{"formula": "Al6Am4PoO12", "sg": "I-43m, #217", "xc": "r²SCAN", "volume [Å³ per atom]": 18}
{"formula": "La2PbHfO6", "sg": "R3, #146", "case": "at the lattice parameters of La2PbTiO6", "xc": "GGA-PBEsol", "onset of strong absorption (10 per μm) [eV]": 3.267, "reflectance at 589 nm [%]": 18.00, "refractive index at 589 nm": 2.474, "extinction coefficient at 589 nm": 0.000, "refractive index at 193 nm": 2.322, "extinction coefficient at 193 nm": 1.500}
{"formula": "Ba2MnSe2F2", "sg": "P-4m2, #115", "xc": "r²SCAN", "mean electron effective mass [electron masses]": 0.84}
{"formula": "NaCaF3", "sg": "Pnma, #62", "xc": "r²SCAN", "energy above hull [meV/atom]": 70, "cohesive energy [eV/atom]": 4.82, "density [g/cm³]": 2.80}
{"formula": "K3NaAg2As2", "sg": "Pm, #6", "xc": "r²SCAN + spin-orbit coupling", "r2SCAN gap with the coupling [eV]": 1.27}
{"formula": "Zr2ZnGe", "sg": "P21/m, #11", "xc": "r²SCAN", "permittivity at 633 nm (ε1)": 5.3, "permittivity at 633 nm (ε2)": 15}
{"formula": "Pb4Bi2Te7", "sg": "R-3m, #166", "xc": "r²SCAN+rVV10", "density [g/cm³]": 7.92, "energy above competing phases [meV/atom]": 6, "cohesive energy [eV/atom]": 3.09}
{"formula": "EuCuO2", "sg": "R-3m, #166", "xc": "r²SCAN+U", "interband ε2 (0.5 eV)": 0.19, "interband ε2 (0.75 eV)": 4.4, "interband ε2 (1 eV)": 2.6, "interband ε2 (1.25 eV)": 1.3, "interband ε2 (1.5 eV)": 5.1, "interband ε2 (2 eV)": 0.88}
{"formula": "PdF3", "sg": "P321, #150", "xc": "r²SCAN", "mean Bader charge (Pd) [e]": 1.67, "mean Bader charge (F) [e]": -0.56}
{"formula": "NiRhSn4", "sg": "I422, #97", "case": "(1 1 0)-oriented surface, ISPIN = 1", "xc": "r²SCAN", "surface energy [J/m²]": 0.7}
{"formula": "Zr3TiFe8", "sg": "R3m, #160", "xc": "r²SCAN", "largest atomic moment [μB]": 2.53, "magnetisation [T]": 0.94, "size of the spin polarisation at Fermi level [%]": 4}
{"formula": "Tl2CuHgCl5", "sg": "Cmc21, #36", "xc": "r²SCAN+rVV10", "nearest neighbours (Cu–Cl) [Å]": 2.24, "nearest neighbours (Hg–Cl) [Å]": 2.60, "nearest neighbours (Tl–Cl) [Å]": 3.06}